First-principles data

Q: What does HSE06 give for triclinic Bi₂Sb₄As₃Se₃ in P-1 (remark: doubtful: the cell and its end members may not have kept one structure)?
A: The energy of mixing from Bi2AsSe and Sb2AsSe in the R-3m structure is 0.441 meV/atom.